| Compound | Symmetry | Theory | Result | lab value |
|---|---|---|---|---|
| ZnGeN2 | R-3m | PET-MAD-S 1.6 (machine-learned potential) | bulk modulus K 218 GPa | - |
| Al Σ11(113) with H | - | Our DFT code (PBE) | grain boundary formation energy 0.123 J/m²; interface separation work (W$_{sep}$) 1.51 J/m²; segregation energy of the most weakly bound solute -0.284 eV; dilation perpendicular to the boundary plane 0.302 Å | - |
| TiTaC | P3m1 | GGA-PBEsol | basal-plane resistivity scaling figure of merit (ρ$_{0λ}$) 7.982 10⁻¹⁶ Ω m²; (ρλ)_c 8.008 10⁻¹⁶ Ω m² | - |
| LiOH (lithium hydroxide) | P4/nmm, no. 129 | r2SCAN+rVV10 | volumetric mass density 1.56 g/cm3; decomposition energy ΔE$_{d}$ (compound minus competing phases) 7 meV per atom; crystal binding energy relative to isolated atoms 3.93 eV atom⁻¹ | density = 1430 kg/m³, cohesive energy = 266.48 kcal/mol (single crystal, atomization enthalpy at 298.15 K) |
| Nb$_{5}$Te$_{4}$ | I4/m, no. 87 | r2SCAN meta-GGA | bulk modulus K 80 GPa | - |
| ordered Mg$_{0.5}$Zn$_{0.5}$Te | P$\bar{4}$m2, no. 115 | r2SCAN+rVV10 | net magnetization 0.00 μ_B/atom | - |
| Tm$_{2}$Cd$_{6}$Zn | C2/m, no. 12 | GGA-PBEsol | PBEsol orientation-averaged coefficient of linear thermal expansion α at 300 K in the full quasiharmonic approximation 22.2 ppm/°C; proportion of the expansion from γ > 0 modes offset by γ < 0 modes at 300 K in PBEsol 0.0 %; PBEsol thermal expansion mismatch with 21 × 10⁻⁶/K (average linear coefficient at 300 K) 1.6 ppm/°C | - |
| GaAs–GaP alloy (21% GaP) with germanium and tellurium doping levels of 10^20.2 and 10^18.8 cm⁻³, respectively, grown at 1000 °C (anion share 0, hydrogen pressure 10^−1 bar) and post-annealed at 475 °C | - | VASP (PBEsol with hybrid band edges) | log10 hole carrier concentration (cm-3) 19.11; log₁₀ solid solubility (cm⁻³) 20.32; supersaturation Δμ -0.0301 eV | - |